r2SCAN+rVV10 predicts that non-crystalline (Ta2O5)0.496(Bi2O3)0.214(ZnO)0.154(TiO2)0.137 (remark: a learned potential made the glass) has a vibrational entropy at 300 K of 2.69 k_B per atom and a zero point energy EZP of 66.4 meV/atom.